Calculated properties

r²SCAN predicts that Cd2Hg2SSe3 (P3m1) has a lowest zone-center optical phonon frequency (negative if imaginary) of 18.42 cm^-1.